{"formula": "CsSmCdSe3", "sg": "Cmcm", "case": "at 300 K", "xc": "r²SCAN+rVV10", "median speed (heat carriers along the worst direction) [km/s]": 0.79, "median lifetime (heat carriers along the worst direction) [ps]": 13}
{"formula": "MgSiTeO₆", "sg": "#163", "case": "at 600 kelvin", "xc": "r2SCAN", "median speed (heat carriers along the best direction) [km/s]": 3.7, "median lifetime (heat carriers along the best direction) [ps]": 4.3}
{"formula": "γ-barium metaphosphate", "case": "at 600 kelvin", "xc": "r2SCAN", "median speed (heat carriers) [km/s]": 1.8}
{"formula": "GeSi₂As₃", "sg": "#12", "case": "at 300 kelvin", "xc": "r²SCAN+rVV10", "median speed (heat carriers along the worst direction) [km/s]": 0.84, "median lifetime (heat carriers along the worst direction) [ps]": 77}
{"formula": "PdNi₂O₄", "sg": "#65", "case": "at 300 kelvin", "xc": "r²SCAN+U", "median speed (heat carriers along the worst direction) [km/s]": 2.9, "median lifetime (heat carriers along the worst direction) [ps]": 20}
{"formula": "ordered Y₂Te₀.₅Se₂.₅", "sg": "#12", "case": "at 300 kelvin", "xc": "r²SCAN+rVV10", "median speed (heat carriers along the best direction) [km/s]": 1.6, "median lifetime (heat carriers along the best direction) [ps]": 11}
{"formula": "Ba2NiZrS5", "sg": "Cmc21", "case": "at 300 K", "xc": "r²SCAN+rVV10", "median speed (heat carriers along the best direction) [km/s]": 1.7, "median lifetime (heat carriers along the best direction) [ps]": 7.3}
{"formula": "Ba₃P₃N₇", "sg": "#13", "case": "at 300 kelvin", "xc": "r2SCAN", "median speed (heat carriers along the worst direction) [km/s]": 1.9, "median lifetime (heat carriers along the worst direction) [ps]": 32}
{"formula": "Al3BC3", "sg": "P63cm", "case": "at 300 K", "xc": "r2SCAN", "median speed (heat carriers along the best direction) [km/s]": 4.8, "median lifetime (heat carriers along the best direction) [ps]": 55}
{"formula": "PtRb₂C₂", "sg": "#164", "case": "at 600 kelvin", "xc": "r2SCAN", "median speed (heat carriers along the best direction) [km/s]": 6.2, "median lifetime (heat carriers along the best direction) [ps]": 1.1}
{"formula": "Ca₂SrBaSb₂O", "sg": "#107", "case": "at 300 kelvin", "xc": "r²SCAN+rVV10", "median speed (heat carriers along the worst direction) [km/s]": 1.6, "median lifetime (heat carriers along the worst direction) [ps]": 29}
{"formula": "BaB2C2", "sg": "I4/mcm", "case": "at 600 K", "xc": "r2SCAN", "median speed (heat carriers along the worst direction) [km/s]": 2.5, "median lifetime (heat carriers along the worst direction) [ps]": 17}